crystal & symmetry & method & result \\
\hline
BaGdB4C4 & P4/mbm & r2SCAN & bulk modulus B0 150 GPa \\
YCBr & C2/m & r2SCAN+rVV10 & elastic constant C46 -4.3 GPa \\